| formula | space group | theory | remark | ΔH_f [eV atom⁻¹] |
|---|---|---|---|---|
| cubic SrAg3Rh4O12 | Im-3 | r²SCAN | - | -0.94 |
| cubic YPdAs | F-43m | r²SCAN | - | -1.23 |
| orthorhombic Mn2ZnGaGe2 | Cmcm | vdW-DF-cx | doubtful: it includes the strain energy of another functional's geometry | -0.07 |
| K4V2O7 | P212121 | r²SCAN | - | -2.47 |